At the r2SCAN, harmonic level, Cr3 Te6 Tl2 (C2/m) shows a maximum phonon energy ħω_max (r²SCAN) of 228 cm^-1, a softest cell-doubling zone-boundary phonon in r2SCAN (imaginary frequencies given as negative) of 23 cm^-1, a high-to-low edge ratio of the lowest-lying vibrational band gap at the r2SCAN level (1 if no gap opens) of 1.57 and a volumetric lattice heat capacity C_V/V at 298 K from r2SCAN harmonic phonons of 1.326 MJ/(m³·K).